Calculated properties

1. AgCu2GeS4 in #121: DFT-r2SCAN ε1 at 633 nm 4.7, Im(ε) at 633 nm 0.49
2. BaAg2P4 in Fddd: DFT-r2SCAN formation enthalpy -0.46 eV per atom